Simulation summary

| crystal | symmetry | method | result |
|---|---|---|---|
| zircon-type LuVO4 | I41/amd | r2SCAN meta-GGA | per-axis u_rms of O at T = 0 K 6.0 pm; per-axis u_rms of O at T = 300 K 9.3 pm; per-axis u_rms of V at T = 0 K 3.6 pm; per-axis u_rms of V at T = 300 K 6.5 pm; per-axis u_rms of Lu at T = 0 K 3.0 pm; per-axis u_rms of Lu at T = 300 K 6.8 pm |
| Cu2ZnSnS4 | Pmn21 | r2SCAN meta-GGA | per-axis u_rms of S at T = 0 K 5.0 pm; per-axis u_rms of S at T = 300 K 9.4 pm; per-axis u_rms of Cu at T = 0 K 5.3 pm; per-axis u_rms of Cu at T = 300 K 12.4 pm; per-axis u_rms of Zn at T = 0 K 4.8 pm; per-axis u_rms of Zn at T = 300 K 10.6 pm |